Within r²SCAN+U, CuNi3O4 (Cmmm) is found to have a magnetic moment of 0.00 μB per atom.

Cs2TlSbF6 (R3) was studied in r2SCAN meta-GGA, where its valence-band hole effective mass within the ab plane equals 1.4 m₀ and its hole effective mass along the c axis equals 1.7 m₀.